Calculated properties

Formula	Space group	Method	max abs(m) in Co atomic spheres [μB]
BaCo3O6	C2/m	HSE06	1.04